{"formula": "K2Ni(CO3)2", "sg": "C2/m", "xc": "r2SCAN meta-GGA", "largest atomic moment [μB]": 1.72, "magnetisation [T]": 0.18}